We ran vdW-DF-cx on Ni2Nb in Immm and found that its unit-cell volume is 75.87 Å³ and its number of atoms in the cell is 6.

We ran r2SCAN meta-GGA on FrLiZnPo2 in I-4m2 and found that its unit-cell volume (10 atoms) is 348.5 Å³.

When BeZrTe in Cmcm is calculated with r2SCAN meta-GGA, the unit-cell volume (Z = 4) is 254.0 Å³ and the volume per atom is 21.17 Å³.

When CuInSe2 in P-4m2 is calculated with optPBE-vdW, the unit-cell volume is 103.6 Å³ and the number of formula units Z is 1.